r2SCAN gives SnIn$_2$MgO$_6$ (space group #146) a high-frequency dielectric constant ε$_∞$ of 4.02, a lattice contribution to the static dielectric constant of 7.17, a refractive index (RI) of 2.00, a birefringence of 0.050, a normal-incidence reflectivity from ε$_∞$ of 0.112 and an electronic polarizability of 14.3 Å³ per formula unit.
r2SCAN predicts that Sr3MoO6 (space group C2/m) has a high-frequency dielectric constant ε$_∞$ of 4.22, a refractive index (RI) of 2.05, a birefringence of 0.028, a normal-incidence reflectivity from ε$_∞$ of 0.119, an electronic polarizability of 18.3 Å³ per formula unit and a maximum polar LO phonon wavenumber of 725 cm⁻¹.
HSE06 gives Ga$_2$In$_6$PtO$_8$ (space group #225) a high-frequency dielectric constant ε$_∞$ of 5.99, a refractive index (RI) of 2.45, a birefringence of 0.000, a normal-incidence reflectivity from ε$_∞$ of 0.176 and an electronic polarizability of 37.6 Å³ per formula unit.
HSE06 gives sodium selenite (space group #14) a high-frequency dielectric constant ε$_∞$ of 2.68, a refractive index (RI) of 1.64, a birefringence of 0.100, a normal-incidence reflectivity from ε$_∞$ of 0.058 and an electronic polarizability of 7.05 Å³ per formula unit.
HSE06 gives S12A7 (space group #82) a high-frequency dielectric constant ε$_∞$ of 2.60, a refractive index (RI) of 1.61, a birefringence of 0.010, a normal-incidence reflectivity from ε$_∞$ of 0.055 and an electronic polarizability of 77.7 Å³ per formula unit.
r²SCAN+U and HSE06 gives BaAg2NiF6 (space group P21/c) a high-frequency dielectric constant ε$_∞$ of 2.59, a lattice contribution to the static dielectric constant of 10.2, a refractive index (RI) of 1.61, a birefringence of 0.023, a normal-incidence reflectivity from ε$_∞$ of 0.054 and an electronic polarizability of 12.6 Å³ per formula unit.
r2SCAN gives chalcopyrite zinc tin arsenide (space group #122) a high-frequency dielectric constant ε$_∞$ of 13.98, a lowest optical phonon frequency at Γ of 66 cm⁻¹, a highest Γ-point phonon frequency including LO–TO splitting of 248 cm⁻¹ and an average frequency ω$_{avg}$ of the polar lattice vibrations of 229 cm⁻¹. Experimentally, ZnSnAs2 (I-42d) has an electronic permittivity of 13 (in the basal plane).
HSE06 predicts that AgIn3Te4 (space group P-4m2) has a high-frequency dielectric constant ε$_∞$ of 8.70, a refractive index (RI) of 2.95, a birefringence of 0.409, a normal-incidence reflectivity from ε$_∞$ of 0.244 and an electronic polarizability of 51.2 Å³ per formula unit.
HSE06 predicts that V$_2$NbTaO$_6$ (space group #146) has a high-frequency dielectric constant ε$_∞$ of 7.67, a refractive index (RI) of 2.77, a birefringence of 0.090, a normal-incidence reflectivity from ε$_∞$ of 0.220 and an electronic polarizability of 18.6 Å³ per formula unit.
r²SCAN and r²SCAN+rVV10 gives GaGeSe (space group #166) a high-frequency dielectric constant ε$_∞$ of 8.83, a lattice contribution to the static dielectric constant of 2.00, a refractive index (RI) of 2.97, a birefringence of 0.305, a normal-incidence reflectivity from ε$_∞$ of 0.246 and an electronic polarizability of 12.5 Å³ per formula unit.
r²SCAN and HSE06 predicts that Gd$_2$OS$_2$ (space group #14) has a high-frequency dielectric constant ε$_∞$ of 5.65, a lattice contribution to the static dielectric constant of 11.7, a refractive index (RI) of 2.38, a birefringence of 0.078, a normal-incidence reflectivity from ε$_∞$ of 0.166 and an electronic polarizability of 14.5 Å³ per formula unit.
HSE06 gives Sr2TaVO6 (space group I4/m) a high-frequency dielectric constant ε$_∞$ of 4.52, a refractive index (RI) of 2.13, a birefringence of 0.027, a normal-incidence reflectivity from ε$_∞$ of 0.130 and an electronic polarizability of 16.1 Å³ per formula unit.
HSE06 gives AgNbP$_2$O$_8$ (space group #12) a high-frequency dielectric constant ε$_∞$ of 3.06, a refractive index (RI) of 1.75, a birefringence of 0.100, a normal-incidence reflectivity from ε$_∞$ of 0.074 and an electronic polarizability of 17.6 Å³ per formula unit.
r²SCAN+U and HSE06 gives CrY$_2$SbO$_7$ (space group #74) a high-frequency dielectric constant ε$_∞$ of 4.08, a lattice contribution to the static dielectric constant of 12.4, a refractive index (RI) of 2.02, a birefringence of 0.046, a normal-incidence reflectivity from ε$_∞$ of 0.114 and an electronic polarizability of 16.0 Å³ per formula unit.
HSE06 gives KClO4 (space group Pnma) a high-frequency dielectric constant ε$_∞$ of 2.07.
r2SCAN predicts that AlCaAsO$_4$ (space group #37) has a high-frequency dielectric constant ε$_∞$ of 3.15, a lowest optical phonon frequency at Γ of 69 cm⁻¹ and a highest Γ-point phonon frequency including LO–TO splitting of 892 cm⁻¹.